* Co3AuAl4 (space group P3m1): r2SCAN+rVV10 (remark: another spin order may be lower) net magnetic moment 4.79 μB per formula unit
* YInRu2O7 (space group Imma, no. 74): HSE06 (remark: not the ground state) net magnetic moment 4.00 μB per formula unit
* Tl2MgNpS4 (space group P2/m): r2SCAN+rVV10 magnetic moment per formula unit 0.00 μB
* TiCo3Al2 (space group Cmmm): r²SCAN (remark: other calculations of this phase find no net moment) magnetic moment per formula unit 1.26 μB
* Cu2SnTe3 (space group Imm2, no. 44): r²SCAN net magnetic moment 0.00 μB per formula unit
* Pb2(SO4)(S2O3) (space group Cm, no. 8): GGA-PBE total magnetic moment 0.00 μB/formula unit
* BaBi4Ti4O15 (space group Cmc2_1, no. 36): r²SCAN magnetic moment per formula unit 0.00 μB
* CdZnGa3As3S2 (space group Cm, no. 8): HSEsol net magnetic moment per f.u. 0.00 μ_B
* CrSe2 (space group P-3m1): LDA total spin moment 2.21 μB/formula unit
* MoPt2-type CrNi2: GGA-PBEsol (remark: the magnetic order is undecided) magnetic moment 0.00 μB per formula unit
* CsCuVO4 (space group P31c, no. 159): PBE+U (remark: another spin order may be lower) net magnetic moment 1.00 μB/formula unit
* BaIr2Al9 (space group P6/mmm, no. 191): r²SCAN net moment 0.00 μB/formula unit
* SrZn(CO3)2 (space group R-3, no. 148): r²SCAN magnetic moment per formula unit 0.00 μB
* Li5Co3O8 (space group P1): r2SCAN+U total spin moment 0.00 μB per formula unit
* HgRh2S4 (space group P2/m, no. 10): r²SCAN magnetic moment per formula unit 0.00 μB
* La6Mn4P4O7 (space group P-4m2, no. 115): HSE06 net magnetic moment 0.00 μB/formula unit